- CuNa₄KO₂Te in P4/mmm, #123: DFT-r2SCAN formation energy per atom -1.20 eV per atom
- CrB-type NiB(010) deposited on orthorhombic GeAsSe(001): r2SCAN+rVV10 with HSE06 band edges (remark: this method failed a lab check: a barrier's change between two metals on one substrate) n-type barrier height 0.842 eV, p-type barrier height 1.44 eV
- CrVNbWC₃ in Pm, #6: DFT-HSE06 formation energy per atom -0.10 eV per atom
- GaV₂ in I4/mmm, #139: DFT-r2SCAN relative change in magnetic moment per unit volumetric strain, (dM/M)/(dV/V) 8.34, bulk modulus 112 GPa